Calculated properties

r²SCAN gives Y₄As₃N [#221] (remark: doubtful: the cell and its end members may not have kept one structure) an energy of mixing from YN and YAs in the Fm-3m structure of 311.0 meV/atom.